Computed values

r2SCAN+rVV10 run on non-crystalline Sb₀.₄Se₀.₂₈S₀.₃₂ (remark: a learned potential made the glass; its conductivities tend to be high) finished: Cahill-Pohl lower limit to the thermal conductivity at 300 K = 0.28 W/(m·K), Cahill minimum lattice thermal conductivity κ_min at high temperature = 0.29 W/(m·K), longitudinal sound velocity vl = 2.36 km s⁻¹, shear wave speed = 1.27 km s⁻¹
r²SCAN run on fluorite CdF₂ finished: bulk-to-shear modulus ratio = 3.27, P-wave velocity VP = 4.99 km s⁻¹, transverse sound velocity = 2.33 km s⁻¹, average acoustic velocity = 2.62 km s⁻¹, θD = 331 K, minimum lattice thermal conductivity κ_min = 0.97 W/(m·K) [experiment: longitudinal speed of sound 4.829 km/s (fluorite, 295 K, Hill average of single-crystal constants, ultrasonic pulse), transverse speed of sound 2.274 km/s (fluorite, 295 K, Hill average of single-crystal constants, ultrasonic pulse), Debye temperature 321.9 K (fluorite, 295 K, from elastic constants, Hill average of single-crystal constants, ultrasonic pulse)]
r2SCAN + SOC run on SrZn2Sb2 in P-3m1 (remark: The undoped crystal's own electrons and holes change the coefficient by 10 μV/K or more up to 10²⁰ per cm³ at 300 K, up to 10²⁰ at 600 K and up to 10²⁰ at 900 K, and the second set's often at heavier doping and lower temperature too. Those values, of which some even have their sign reversed, hang on the overlap, and on giving electrons and holes the same relaxation time. r2SCAN can close a real gap. HSE06 gives these bands a gap of 0.13 eV) finished: S (undoped, 300 K) = -36 uV/K, S (undoped, 600 K) = -40 uV/K, S (undoped, 900 K) = -44 uV/K
r²SCAN run on In₂Ni₆C in P4/mmm finished: width of the hyperbolic region = 0.00 eV, average interband ε₂ between 800 and 2500 nm = 42
r2SCAN+U+rVV10 run on GeTaMoO₆ in P4₂nm finished: largest atomic magnetic moment = 1.69 Bohr magnetons, spontaneous magnetization = 0.00 T, energy of the lowest non-ferromagnetic order relative to the ferromagnetic state = -16 meV per magnetic atom
r2SCAN+U+rVV10 run on TiICl₂ in P1̄ finished: magnitude of the Ti spin magnetic moment with spin-orbit coupling = 0.84 Bohr magnetons, total spin magnetic moment with spin-orbit coupling = 1.00 μB per formula unit
r²SCAN run on Mo₂W₃Nb₂ in R3̄m finished: EFG tensor eigenvalue Vzz for Nb = 1.28 ×10²¹ V/m², EFG asymmetry parameter η at the Nb site = 0.00, absolute value of eQV_zz/h at the niobium nucleus = 9.88 MHz, maximum niobium nuclear quadrupole resonance (NQR) frequency = 1.65 MHz, EFG tensor eigenvalue Vzz for Mo = 0.29 ×10²¹ V/m², EFG asymmetry parameter η at the Mo site = 0.00
SevenNet-0 (machine-learned potential) run on SnPb₃TeSSe₂ in C2/m finished: volume per atom = 30.0 Å³/atom